First-principles data

- Cd4SnS5 (I4/mmm, No. 139): PET-OMAD-S (machine-learned potential) ΔEf -0.52 eV per atom
- K3TbBi2Te6 (C2/m): r2SCAN+rVV10 ΔEf -1.04 eV per atom
- La2MgRu (Cmcm, No. 63): r2SCAN+rVV10 ΔEf -0.17 eV per atom
- Hf2SnSe6 (C2/m, No. 12): rev-vdW-DF2 ΔEf -0.97 eV per atom
- CoNiPdInSb (Pmc21, No. 26), 2 + 2 superlattice: PET-OMat-S (machine-learned potential) ΔEf -0.16 eV per atom
- Ca4Ta2O9 (P-3c1, No. 165): HSE06 ΔEf -3.15 eV per atom
- Fe3Pd6Cu2 (C2/m): r²SCAN ΔEf -0.11 eV per atom
- AgZn6In (Pmm2): r²SCAN ΔEf 0.06 eV per atom